Formula  Space group  Theory  Remark  Result
MgFeMo2O8  P2  r²SCAN+U  -  cell volume V (12 atoms) 134.5 Å³; volume per atom 11.21 Å³
B2 CoAl  Pm-3m  DFT-HSE06  -  unit-cell volume 23.82 Å³; number of formula units Z 1
3R-ScCuO₂  -  vdW-DF-cx  -  unit-cell volume (hexagonal axes, Z = 3) 152.4 Å³
Fe₃Ir₄Si  I4/mmm, tetragonal  PET-OMat-S (machine-learned potential)  not the ground state  unit cell volume (Z = 2) 212.0 Å³; volume per atom 13.25 Å³
LaAg₂In  Fm-3m, cubic  MACE-MPA-0 (machine-learned potential)  -  volume of the unit cell 384.3 Å³; number of formula units Z 4
elpasolite K₂NaAlF₆  -  MACE-MPA-0+D3(BJ) (machine-learned potential)  -  cell volume 543.1 Å³; number of atoms in the cell 40; volume per atom 13.58 Å³
In₄AlAs₄Sb  R3m, rhombohedral  DFT-PBEsol  -  unit cell volume (hexagonal axes) 850.8 Å³; number of formula units Z 3
Ca₄N₂Se  Cmcm, orthorhombic  SevenNet-0 (machine-learned potential)  -  unit cell volume 563.6 Å³; number of formula units Z 4